First-principles data

Q: What does HSEsol give for Ba2BiBr (space group R-3m, No. 166)?
A: The volume of the unit cell (hexagonal axes, 12 atoms) is 500.7 Å³ and the volume per atom is 41.72 Å³.

Task: estimate the DFT-r2SCAN result for CoPt3Al12 (space group P4/mmm, No. 123).
Answer: volume of the unit cell (Z = 1) 230.1 Å³

Task: estimate the DFT-PBEsol result for Cu3In2AlO6 (space group P-3m1, No. 164).
Answer: volume of the unit cell (Z = 1) 149.0 Å³

Task: estimate the DFT-r2SCAN result for Li2CoF6 (space group P42/mnm, No. 136).
Answer: volume of the unit cell 177.8 Å³ and number of atoms in the cell 18

Q: What does HSEsol give for Cs24Sn7P2Te23 (space group P1, No. 1)?
A: The volume of the unit cell (Z = 1) is 2536 Å³.

Task: estimate the DFT-r2SCAN result for BaCuTeF (space group P4/nmm).
Answer: volume of the unit cell (8 atoms) 184.1 Å³

Task: estimate the SevenNet-l3i5 (machine-learned potential) result for W6Mo (space group I4/mmm).
Answer: volume of the unit cell (14 atoms) 226.2 Å³

Task: estimate the PET-OMAD-S (machine-learned potential) result for Au2PTe3I2 (space group Pm, No. 6).
Answer: volume of the unit cell 224.4 Å³, number of formula units Z 1 and volume per atom 28.05 Å³

Task: estimate the PET-OMat-S+D3(BJ) (machine-learned potential) result for SbSeS (space group Cm, No. 8).
Answer: volume of the unit cell (Z = 8) 589.0 Å³

Task: estimate the DFT-PBEsol result for 2H-Ge.
Answer: volume of the unit cell (4 atoms) 91.77 Å³ and volume per atom 22.94 Å³

Task: estimate the PET-OMAD-S (machine-learned potential) result for TaTi2W2Mo (space group Amm2, No. 38).
Answer: volume of the unit cell 191.6 Å³ and number of atoms in the cell 12

Q: What does r2SCAN+rVV10 give for Ge5As4P25 (space group C2, No. 5)?
A: The volume of the unit cell is 2916 Å³ and the number of atoms in the cell is 136.

Q: What does AM05 give for TiAgCu (space group I4mm, No. 107)?
A: The volume of the unit cell is 88.06 Å³ and the number of atoms in the cell is 6.

Task: estimate the TPSS result for ordered Sn0.5Ge0.5O2 (space group Cmmm, No. 65).
Answer: volume of the unit cell (12 atoms) 132.5 Å³

Q: What does DFT-r2SCAN give for Nb2CuZn3 (space group P63/mmc, No. 194)?
A: The volume of the unit cell (Z = 2) is 173.3 Å³.

Task: estimate the DFT-r2SCAN result for BAs (space group R3m, No. 160).
Answer: volume of the unit cell (hexagonal axes) 246.1 Å³ and number of formula units Z 9

Q: What does r2SCAN+rVV10 give for PtSnI6 (space group R-3, No. 148)?
A: The volume of the unit cell (hexagonal axes, 24 atoms) is 868.6 Å³.

Q: What does DFT-HSE06 give for Rb2LiI3Br6 (space group C2/m, No. 12)?
A: The volume of the unit cell is 1041 Å³ and the number of atoms in the cell is 24.

Task: estimate the PET-OMat-S (machine-learned potential) result for Ti2PtNiSi2 (space group Pmn21, No. 31).
Answer: volume of the unit cell 169.7 Å³ and number of formula units Z 2

Q: What does r2SCAN+D3(BJ) give for α-V2O5?
A: The volume of the unit cell (Z = 2) is 174.1 Å³.

Task: estimate the DFT-r2SCAN result for NbNi2Pt2 (space group C2/c).
Answer: volume of the unit cell 275.6 Å³ and number of atoms in the cell 20

Task: estimate the SevenNet-0 (machine-learned potential) result for Ba2ScAgO4 (space group P4/mmm, No. 123).
Answer: volume of the unit cell 148.6 Å³ and number of atoms in the cell 8

Q: What does r2SCAN+D3(BJ) give for C2H4N2S2 (space group P21/c, No. 14)?
A: The volume of the unit cell (Z = 2) is 242.5 Å³.

Task: estimate the r2SCAN+SOC result for BaPdGe3 (space group I4mm).
Answer: volume of the unit cell (10 atoms) 217.9 Å³